Ru2PdNi3GeSi2 (#40) was studied in PET-OMat-S (machine-learned potential), where its volume of the unit cell (Z = 4) equals 456.1 Å³. Within LDA, NbPt (Pmma) is found to have a volume of the unit cell of 62.18 Å³, a number of formula units Z of 2 and a volume per atom of 15.54 Å³. Ag3NbS4 (P-43m) was studied in r2SCAN, where its volume of the unit cell (Z = 1) equals 220.9 Å³. yttrium aluminum phosphide (YAl26P27) (#216) was studied in B3LYP, where its volume of the unit cell equals 4616 Å³ and its number of atoms in the cell equals 216. rubidium sodium selenide (Rb2Na2Se) (#166) was studied in r2SCAN, where its volume of the unit cell (hexagonal axes) equals 672.0 Å³, its number of formula units Z equals 3 and its volume per atom equals 44.80 Å³. Within r2SCAN, the Ta-Mo-Rh compound Ta3Mo2Rh (#123) is found to have a volume of the unit cell of 98.56 Å³ and a number of atoms in the cell of 6. Within PBE, CdZn4S3Te2 (#160) is found to have a volume of the unit cell (hexagonal axes) of 749.5 Å³, a number of atoms in the cell of 30 and a volume per atom of 24.98 Å³. hafnium molybdenum nitride (Hf2Mo3N5) (#139) was studied in PBEsol, where its volume of the unit cell equals 210.9 Å³ and its number of atoms in the cell equals 20. the La-Al compound La3Al (#139) was studied in r2SCAN, where its volume of the unit cell equals 244.8 Å³ and its number of atoms in the cell equals 8. Within HSE06, SrMgC2O6 (R-3) is found to have a volume of the unit cell (hexagonal axes, Z = 3) of 347.1 Å³. tungsten molybdenum rhenium sulfide (W2MoReS8) (#25) was studied in LDA, where its volume of the unit cell (12 atoms) equals 202.9 Å³. Within r²SCAN+rVV10, cesium rubidium bromide (CsRbBr) (#156) is found to have a volume of the unit cell (3 atoms) of 186.9 Å³. Bi2Te2S (#166) was studied in PBE+D3(BJ), where its volume of the unit cell (hexagonal axes, Z = 3) equals 459.2 Å³. Within PBEsol, SiSn (#186) is found to have a volume of the unit cell of 107.4 Å³, a number of atoms in the cell of 4 and a volume per atom of 26.86 Å³. the Mg-Ir compound MgIr (#194) was studied in r2SCAN, where its volume of the unit cell equals 199.4 Å³ and its number of atoms in the cell equals 12. InGaSeTe (#8) was studied in PBE+D3(BJ), where its volume of the unit cell equals 471.1 Å³ and its number of formula units Z equals 4. PdZn (R-3m) was studied in MACE-MPA-0 (machine-learned potential), where its volume of the unit cell (hexagonal axes) equals 89.93 Å³ and its number of atoms in the cell equals 6. magnesium cadmium selenide (MgCdSe2) (#123) was studied in BEEF-vdW, where its volume of the unit cell (4 atoms) equals 91.60 Å³ and its volume per atom equals 22.90 Å³. the Y-Zn-In compound Y10ZnIn (#139) was studied in HISS, where its volume of the unit cell equals 758.7 Å³ and its number of atoms in the cell equals 24. HfTa2O7 (C2/c) was studied in PBE, where its volume of the unit cell equals 502.8 Å³ and its number of formula units Z equals 4. Within r2SCAN, Ba12Lu22AgScO48 (#1) is found to have a volume of the unit cell of 1252 Å³ and a number of atoms in the cell of 84. Within MACE-MPA-0 (machine-learned potential), niobium aluminum carbide (Nb3AlC2) (#194) is found to have a volume of the unit cell (Z = 2) of 163.9 Å³. Within PBEsol, Ra3Sr3Te2O4 (#2) is found to have a volume of the unit cell of 357.4 Å³ and a number of atoms in the cell of 12. Within SevenNet-l3i5 (machine-learned potential), the Pt-Ag-Cu-Ni compound PtAgCuNi (#47) is found to have a volume of the unit cell of 56.46 Å³ and a number of formula units Z of 1.